DFT results

Calculations on HgSnSeTe (P6_3mc, No. 186) with DFT-LDA yield a conventional cell volume (Z = 2) of 243.2 Å³. With SevenNet-0 (machine-learned potential), we obtain for Nb2Mn3Mo (R-3m, No. 166) a conventional cell volume (hexagonal axes) of 260.3 Å³, a number of atoms in the cell of 18 and a volume per atom of 14.46 Å³. With HSE, we obtain for HfAu4Hg (C2/m, No. 12) a conventional cell volume (Z = 2) of 225.9 Å³. With r²SCAN, we obtain for La2TaN2 (P4/nmm) a conventional cell volume of 373.2 Å³, a number of formula units Z of 4 and a volume per atom of 18.66 Å³. Calculations on ordered Sn0.375Si0.125Ge0.5 (P-43m, No. 215) with PET-MAD-S 1.6 (machine-learned potential) yield a conventional cell volume (8 atoms) of 214.8 Å³ and a volume per atom of 26.85 Å³. Calculations on Rb2AgI (P4/mmm) with r²SCAN+rVV10 yield a conventional cell volume (4 atoms) of 189.9 Å³. With r²SCAN, we obtain for B3O4F (P2_1, No. 4) a conventional cell volume of 122.9 Å³ and a number of formula units Z of 2. With DFT-LDA, we obtain for TaSn (P2_13, No. 198) a conventional cell volume (Z = 4) of 152.8 Å³.